Simulation summary

DFT (r2SCAN) run on Co₂MnS₄ (Fd3̄m, cubic) finished: E_above_hull = 11 meV per atom, atomization energy per atom = 4.18 eV per atom, mass density = 4.46 g/cc
r2SCAN with HSE06 band edges run on SrC2O2N2 (R3c), F on O's site, site 18b at 0.17 0.42 0.54, in equilibrium with the phases into which the crystal would decompose (remark: further charges may be stable) finished: E_form at the VBM (q = +1) = -0.35 eV, E_form at the VBM (q = 0) = 2.84 eV, E_form at the VBM (q = -1) = 5.77 eV
DFT (r2SCAN) run on Y₂AgAuO₄ (P6̄m2, hexagonal) finished: pressure shift rate of the highest-frequency vibrational mode = 6.5 cm-1/GPa, mode Grüneisen parameter of the highest-frequency phonon = 1.13, minimum mode Grüneisen parameter for frequencies at or above 50 cm-1 = -0.5, modulus of volume elasticity = 117 GPa
DFT (PBEsol) run on C₃Si₁₁ (R3m, rhombohedral) finished: formation enthalpy = 0.28 eV per atom